Calculated properties

| Compound | Space group | Theory | Remark | Result |
|---|---|---|---|---|
| Y3Au3Sb4 | No. 220 | HSE06 + SOC | - | thermopower S (undoped, T = 600 K) -476 uV/K; thermopower S (undoped, T = 900 K) -345 uV/K |
| B2 HfOs | - | HSE06 + SOC | - | thermopower S (undoped, T = 300 K) 6 uV/K; thermopower S (undoped, T = 600 K) 12 uV/K; thermopower S (undoped, T = 900 K) 18 uV/K |
| Sr3BiAs | No. 59 | HSE06 + SOC | - | thermopower S (undoped, T = 600 K) -340 uV/K; thermopower S (undoped, T = 900 K) -260 uV/K |
| Ag2HgGeS4 | No. 121 | r2SCAN + SOC | The undoped crystal's own electrons and holes change the coefficient by 10 μV/K or more up to 10¹⁸ per cm³ at 600 K and up to 10¹⁹ at 900 K, and the second set's often at heavier doping and lower temperature too. Those values, of which some even have their sign reversed, hang on the gap, and on giving electrons and holes the same relaxation time. r2SCAN usually makes a gap too narrow. HSE06 gives these bands a gap of 1.22 eV | Seebeck coefficient along a at zero doping and T = 300 K -703 uV/K; Seebeck coefficient along a at zero doping and T = 600 K -326 uV/K; Seebeck coefficient along a at zero doping and T = 900 K -214 uV/K; intrinsic Seebeck coefficient along the c axis at room temperature -626 uV/K; intrinsic Seebeck coefficient along the c axis at 600 K -330 uV/K; intrinsic Seebeck coefficient along the c axis at 900 K -220 uV/K |